[PBEsol] (0001) Y₂Tc₃Rh surface (space group P6₃/mmc): surface energy = 2.0 J/m²
[r2SCAN] (130) BiSc₆Se₄ surface (space group Cmcm): surface energy = 0.6 J/m²
[r2SCAN] (10-10) La₃AgSnS₇ surface (space group P6₃), alternative termination: surface energy = 0.7 J/m²
[r2SCAN] (100) Ti₂VIn surface (space group P4/mmm), top layer half a layer of Ti, then VIn: surface energy = 1.9 J/m²
[r2SCAN] Co4RuAl (space group C2/m), (001) surface: surface energy = 2.5 J/m²
[r2SCAN] (010) Cd₂ZnS₂Te surface (space group Imm2), d_slab = 4.2 Å: surface energy = 0.3 J/m²
[MACE-MPA-0 (machine-learned potential)] (100) Zr₄TiZn surface (space group Cmmm), d_slab = 10.8 Å: surface energy = 1.5 J/m²
[r2SCAN] (100) Bi₂₄Sb₂O₄₁ surface (space group P222): surface energy = 0.7 J/m²